Computed values

cubic ScAs (Fm-3m), on the lattice of ScP / GGA-PBEsol / λep: 0.113 / electron mean free path at 300 K: 32.07 nm